First-principles data

| Formula | Symmetry | Method | Bulk modulus [GPa] |
|---|---|---|---|
| Nb3Cs2Se6 | P63/mcm | r2SCAN meta-GGA | 50 |
| CaMnTi8(PO4)12 | R-3 | r²SCAN+U | 88 |
| Ga2Pt4Ca | P42/mnm | r2SCAN meta-GGA | 163 |
| Sn4CaSe5 | Immm | r²SCAN+rVV10 | 53 |
| Nb2TaTi | F-43m | r2SCAN meta-GGA | 154 |
| LiZr4S7 | P-3m1 | r²SCAN+rVV10 | 49 |
| NaHoGeO4 | Pnma | r2SCAN meta-GGA | 100 |
| CsSc3Zr2N6 | P-3m1 | r2SCAN meta-GGA | 163 |
| InHf2P3O12 | R-3c | r2SCAN meta-GGA | 131 |
| Mn2Sr2O5 | Pbam | r2SCAN meta-GGA | 123 |
| VMg2O3 | Immm | r²SCAN+U | 173 |
| tetragonal triiron boride | I-4 | r2SCAN meta-GGA | 194 |
| PdIrV2 | P4/mmm | r2SCAN meta-GGA | 213 |
| SnZn2Ca5 | I4/mcm | r2SCAN meta-GGA | 33 |
| BiGd3O3 | C2/m | r2SCAN meta-GGA | 98 |
| In2Tl2Na2RbI7 | I4/mmm | r2SCAN meta-GGA | 14 |